Simulation summary

Sr2Pb2CuFeO6 in Pmc21, orthorhombic was studied in r2SCAN+SOC, where its MCA constant equals 0.33 MJ/m³ and its MCA energy equals 0.38 meV per magnetic atom.

Within r2SCAN+SOC, CaMnN3 in Cmcm, orthorhombic is found to have a MCA constant of 0.26 MJ/m³ and a MCA energy of 0.10 meV per magnetic atom.

FeIrCl6 in P-31c, trigonal was studied in r2SCAN+SOC, where its MCA constant equals -0.93 MJ/m³ and its MCA energy equals -1.0 meV per magnetic atom.

Within r2SCAN+SOC, pseudo-hollandite RbCr5Se8 is found to have a MCA constant of 0.035 MJ/m³, a MCA energy of 0.014 meV per magnetic atom and a spin magnetisation of 0.57 T.

CrFe2Pt in I4/mmm, tetragonal was studied in r2SCAN+SOC, where its MCA constant equals 4.59 MJ/m³, its MCA energy equals 0.51 meV per magnetic atom, its μ₀H_K equals 21 T, its magnetic hardness parameter κ equals 4.40, its theoretical (BH)_max equals 59 kJ/m³ and its spin magnetisation equals 0.55 T.

CuAlCr4S8 in F-43m was studied in r2SCAN+SOC, where its MCA constant equals -0.050 MJ/m³ and its MCA energy equals -0.019 meV per magnetic atom.

Within r2SCAN+SOC, CrNb2Se4 in C2/m, monoclinic is found to have a MCA constant of 0.14 MJ/m³ and a MCA energy of 0.13 meV per magnetic atom.

Co2As in P-62m, hexagonal was studied in r2SCAN+SOC, where its MCA constant equals -0.51 MJ/m³, its MCA energy equals -0.092 meV per magnetic atom and its spin magnetisation equals 0.36 T.